{"compound": "triclinic C28H26N4O10S2", "space_group": "#2", "method": "r2SCAN+rVV10", "electron DOS effective mass [m_e]": 7.2, "conduction band effective density of states Nc at 300 K [per cm³]": 4.9e+20, "energy difference between the first and second conduction bands [eV]": 0.77, "hole effective mass mh* [m_e]": 5.7, "DOS effective mass m*_DOS (holes) [m_e]": 4.3, "valence band effective density of states Nv at 300 K [per cm³]": 2.2e+20}
{"compound": "Bi6MgNb3O18", "space_group": "P1", "method": "r²SCAN", "electron DOS effective mass [m_e]": 3.3, "conduction band effective density of states Nc at 300 K [per cm³]": 1.5e+20, "gap to the next-higher conduction band in the same spin channel [eV]": 2.31, "energy of the opposite-spin conduction band minimum above the CBM [eV]": 2.31, "hole effective mass mh* [m_e]": 4.5, "DOS effective mass m*_DOS (holes) [m_e]": 5.3}
{"compound": "monoclinic sodium trititanate (Na2Ti3O7)", "space_group": "#11", "method": "r²SCAN", "electron DOS effective mass [m_e]": 7.9, "conduction band effective density of states Nc at 300 K [per cm³]": 5.5e+20, "energy difference between the first and second conduction bands [eV]": 0.01, "hole effective mass mh* [m_e]": 7.0, "DOS effective mass m*_DOS (holes) [m_e]": 13, "valence band effective density of states Nv at 300 K [per cm³]": 1.1e+21}
{"compound": "orthorhombic InBePO4", "space_group": "#33", "method": "r²SCAN", "electron DOS effective mass [m_e]": 1.4, "conduction band effective density of states Nc at 300 K [per cm³]": 4.3e+19, "energy difference between the first and second conduction bands [eV]": 0.06, "hole effective mass mh* [m_e]": 1.3, "DOS effective mass m*_DOS (holes) [m_e]": 1.3, "valence band effective density of states Nv at 300 K [per cm³]": 3.8e+19}
{"compound": "triclinic SrMgCoP2O8", "space_group": "#2", "method": "r2SCAN+U", "electron DOS effective mass [m_e]": 27, "conduction band effective density of states Nc at 300 K [per cm³]": 3.5e+21, "gap to the next-higher conduction band in the same spin channel [eV]": 0.03, "DOS effective mass m*_DOS (holes) [m_e]": 22, "valence band effective density of states Nv at 300 K [per cm³]": 2.6e+21, "separation of the two highest valence bands in the VBM spin channel [eV]": 0.00}
{"compound": "monoclinic Na6ICl5", "space_group": "#12", "method": "r2SCAN+rVV10", "electron DOS effective mass [m_e]": 0.38, "conduction band effective density of states Nc at 300 K [per cm³]": 5.9e+18, "energy difference between the first and second conduction bands [eV]": 1.70, "hole effective mass mh* [m_e]": 2.6, "DOS effective mass m*_DOS (holes) [m_e]": 6.0, "valence band effective density of states Nv at 300 K [per cm³]": 3.7e+20}
{"compound": "monoclinic TmHoNa2Se4", "space_group": "#10", "method": "r2SCAN+rVV10", "electron DOS effective mass [m_e]": 1.1, "conduction band effective density of states Nc at 300 K [per cm³]": 3.1e+19, "energy difference between the first and second conduction bands [eV]": 0.01, "hole effective mass mh* [m_e]": 0.71, "DOS effective mass m*_DOS (holes) [m_e]": 1.4, "valence band effective density of states Nv at 300 K [per cm³]": 4.3e+19}
{"compound": "triclinic C6H10O3N2·H2O", "space_group": "#1", "method": "r2SCAN+rVV10", "electron DOS effective mass [m_e]": 2.8, "conduction band effective density of states Nc at 300 K [per cm³]": 1.2e+20, "energy difference between the first and second conduction bands [eV]": 0.62, "hole effective mass mh* [m_e]": 3.9, "DOS effective mass m*_DOS (holes) [m_e]": 9.1, "valence band effective density of states Nv at 300 K [per cm³]": 6.8e+20}
{"compound": "orthorhombic Ag2CaGeSe4", "space_group": "#23", "method": "r2SCAN+rVV10", "electron DOS effective mass [m_e]": 0.41, "conduction band effective density of states Nc at 300 K [per cm³]": 6.5e+18, "energy difference between the first and second conduction bands [eV]": 1.22, "hole effective mass mh* [m_e]": 0.34, "DOS effective mass m*_DOS (holes) [m_e]": 0.39, "valence band effective density of states Nv at 300 K [per cm³]": 6.1e+18}
{"compound": "double perovskite SnMgLa2O6", "method": "r²SCAN", "electron DOS effective mass [m_e]": 0.68, "conduction band effective density of states Nc at 300 K [per cm³]": 1.4e+19, "energy difference between the first and second conduction bands [eV]": 0.46, "hole effective mass mh* [m_e]": 1.9, "DOS effective mass m*_DOS (holes) [m_e]": 1.7, "valence band effective density of states Nv at 300 K [per cm³]": 5.7e+19}
{"compound": "rhombohedral NpSc3Na4Se8", "space_group": "#166", "method": "r²SCAN", "electron DOS effective mass [m_e]": 1.4, "conduction band effective density of states Nc at 300 K [per cm³]": 4.3e+19, "gap to the next-higher conduction band in the same spin channel [eV]": 0.00, "hole effective mass mh* [m_e]": 1.6, "DOS effective mass m*_DOS (holes) [m_e]": 5.0, "valence band effective density of states Nv at 300 K [per cm³]": 2.8e+20}
{"compound": "monoclinic BiAc2Na3S6", "space_group": "#12", "method": "r2SCAN+rVV10", "electron DOS effective mass [m_e]": 2.1, "conduction band effective density of states Nc at 300 K [per cm³]": 7.6e+19, "energy difference between the first and second conduction bands [eV]": 0.00, "hole effective mass mh* [m_e]": 1.6, "DOS effective mass m*_DOS (holes) [m_e]": 2.5, "valence band effective density of states Nv at 300 K [per cm³]": 9.7e+19}